HfSiO4 (#141), complex formed by F on the O site and a Hf vacancy (F_O–V_Hf) | HSE06 (remark: F_O–v_Hf(-5) has rearranged away from the named sites; the host may rearrange around F_O–v_Hf(-5); F_O–v_Hf(-5) may not be converged; shallow levels aren't counted) | min. stable charge state -5 e
Ti2AlN (#12) | LDA | volume per atom 12.6 A^3/atom
CuInSiSe4 (I-4) | r²SCAN+rVV10 | vibrational free energy F_vib at T = 50 K 31 meV/atom | vibrational free energy F_vib at T = 100 K 26 meV/atom | vibrational free energy F_vib at T = 200 K 5 meV/atom | vibrational free energy F_vib at T = 298 K -28 meV/atom | vibrational free energy F_vib at T = 600 K -169 meV/atom | vibrational free energy F_vib at T = 1000 K -415 meV/atom
Sc4NCl5 (C2/m) | HSE06 | calculated E_gap 0.00 eV
InAlAsSb (#17) | MACE-MPA-0 (machine-learned potential) | lowest optical-branch frequency at the BZ center (negative for an imaginary mode) 39.55 cm-1
MgCd2Hg2Te5 (#119) | r2SCAN | calculated E_gap 0.63 eV
BaCaFeF7 (#13) | r²SCAN+U | barium electric field gradient (Vzz) 7.68 ×10²¹ V/m² | EFG asymmetry parameter η at the Ba site 0.37 | magnitude of e²qQ/h at the Ba site 43.8 MHz | highest Ba NQR frequency 22.4 MHz | iron electric field gradient (Vzz) -1.70 ×10²¹ V/m² | EFG asymmetry parameter η at the Fe site 0.96
KAuO2 (#63), +0.75% biaxial strain parallel to (001) | PBEsol | lowest optical-branch frequency at the BZ center (negative for an imaginary mode) 84.39 cm-1 | average high-frequency dielectric constant 3.531 | isotropically averaged refractive index n(λ → ∞) 1.879
GeF3 (P42/mcm) | r2SCAN | me* 0.66 m_0
NaZn4As3 (R-3m), electrons | HSE06 + spin-orbit coupling | Seebeck coefficient α for a doping density of 1e+18/cm³ at 600 K -604 μV K⁻¹ | Seebeck coefficient α for a doping density of 1e+19/cm³ at 600 K -412 μV K⁻¹ | Seebeck coefficient α for a doping density of 1e+20/cm³ at 600 K -220 μV K⁻¹ | Seebeck coefficient α for a doping density of 1e+21/cm³ at 600 K -60 μV K⁻¹
Ag2SnTe2Se (#36), conduction electrons | r²SCAN + spin-orbit coupling (remark: The undoped crystal's own electrons and holes change the coefficient by 10 μV/K or more up to 10¹⁸ per cm³ at 300 K, up to 10¹⁹ at 600 K and up to 10¹⁹ at 900 K, and the second set's often at heavier doping and lower temperature too. Those values hang on the gap, and on giving electrons and holes the same relaxation time. r2SCAN usually makes a gap too narrow. HSE06 gives these bands a gap of 0.37 eV) | Seebeck coefficient α for a doping density of 1e+18/cm³ at 600 K -104 μV K⁻¹ | Seebeck coefficient α for a doping density of 1e+19/cm³ at 600 K -119 μV K⁻¹ | Seebeck coefficient α for a doping density of 1e+20/cm³ at 600 K -108 μV K⁻¹
K2CdZn2Te4 (#12) | r²SCAN+rVV10 | calculated E_gap 1.26 eV
Fm-3m TiN (100)/C2/m As2Te3 (001) interface | r²SCAN+rVV10 | minimum interfacial distance 2.64 Å | interface dipole barrier -1.80 eV
Ca3GdSb3 (#9) | r²SCAN+rVV10 shifted to the HSE06 gap | 589 nm index of refraction with vibration direction nearly normal to (001) 3.91 | RI at 589 nm (vibration direction 9° from a) 4.07 | refractive index for 589 nm light polarised parallel to the b-axis 4.25
Zr3Ta3FeGa2 (P-62m) | r2SCAN | bulk modulus B0 152 GPa
SrCaCdAsSb (#36), ε_[100] = -1%, uniaxial | HSE06 | volume per atom 29.6 A^3/atom
BaPd2Sb2 (#139), ε = +3.6% along [100], all other strain components zero | HSEsol | calculated E_gap 0.00 eV
Gd2Au2Sn (#127), (1 1 0) slab, a half-occupied layer of Sn termination above Gd | r2SCAN | local moment on the gadolinium atoms nearest the surface 7.13 μ_B
Sc5CS4 (#87) | r2SCAN | avg. Bader vol. (Sc) 10.4 Å³ | avg. Bader vol. (C) 19.3 Å³ | avg. Bader vol. (S) 24.2 Å³
TlBiCoCl6 (#149) | r²SCAN+U+rVV10 | electron effective mass in the ab plane 20 m_0 | electron m* (∥ c) 37 m_0
Cu2Si2As3P (#5) | r2SCAN | E_f -0.08 eV atom⁻¹
wolframite-type ScNbO4 (#13), Ga on the Nb site (Ga_Nb), site fraction 1/4 | revTPSS | net spin magnetic moment per cell 2 μ_B | maximum local spin moment 0.610 μ_B
Ac2Ir5B4 (#69) | r2SCAN | average interband dielectric loss factor ε″ over the 800–2500 nm band 18
Cs2Cu2ZrTe4 (C222) | r2SCAN | volume per atom 34.2 A^3/atom